formula & symmetry & theory & result \\
\hline
YAuSi (yttrium gold silicide) & P-6m2 & r²SCAN+SOC & unit cell volume 62.06 Å³; number of formula units Z 1 \\
ordered Ge$_{0.625}$Si$_{0.375}$ & P3m1 & GFN1-xTB (tight binding) & cell volume V (8 atoms) 187.5 Å³ \\
Ca$_{2}$YAuO$_{6}$ (calcium yttrium gold oxide) & Fm-3m & MACE-MPA-0 (machine-learned potential) & volume of the unit cell 564.8 Å³; number of formula units Z 4 \\
gupeiite (triiron silicide) & - & BEEF-vdW & unit cell volume 177.8 Å³; number of atoms in the cell 16; volume per atom 11.11 Å³ \\
In$_{5}$AlN$_{6}$ (indium aluminum nitride) & P3m1 & r²SCAN+SOC & volume of the conventional unit cell (12 atoms) 176.5 Å³ \\
LaBiGa$_{2}$O$_{6}$ (lanthanum bismuth gallium oxide) & R3 & SevenNet-0+D3(BJ) (machine-learned potential) & conventional cell volume (hexagonal axes) 361.0 Å³; number of atoms in the cell 30; volume per atom 12.03 Å³ \\
C$_{12}$H$_{12}$Fe$_{2}$O$_{8}$S$_{2}$ & P-1 & r²SCAN+rVV10 & unit cell volume (72 atoms) 825.1 Å³ \\
ordered MoS$_{1.5}$Se$_{0.5}$ & P3m1 & rev-vdW-DF2 & cell volume V (6 atoms) 112.9 Å³ \\
potassium hexafluorotantalate (KTaF$_{6}$) & P6$_{3}$/mmc & r²SCAN & unit-cell volume 375.4 Å³; number of atoms in the cell 16 \\
V-Pd-Au compound VPd$_{6}$Au$_{5}$ & Immm & r²SCAN & conventional cell volume 381.1 Å³; number of atoms in the cell 24 \\
ZrIr$_{2}$As$_{2}$ (zirconium iridium arsenide) & I4/mmm & GGA-PBEsol & unit cell volume (10 atoms) 170.0 Å³ \\
Mn$_{3}$Fe$_{4}$Co$_{8}$Ge (manganese iron cobalt germanide) & Pm-3m & r²SCAN & cell volume V 184.5 Å³; number of formula units Z 1 \\
SrMgIr$_{2}$O$_{6}$ (strontium magnesium iridium oxide) & P-31m & r²SCAN & volume of the unit cell 137.5 Å³; number of formula units Z 1 \\
Cu2O & Cmcm & MACE-MPA-0 (machine-learned potential) & unit-cell volume (12 atoms) 165.4 Å³; volume per atom 13.78 Å³ \\
Pb4SeSTe2 & P4/mmm & r²SCAN & volume of the conventional unit cell 253.8 Å³; number of atoms in the cell 8 \\
manganese aluminum boride MAB phase & Cmmm & PET-OMat-S (machine-learned potential) & unit-cell volume 90.43 Å³; number of formula units Z 2 \\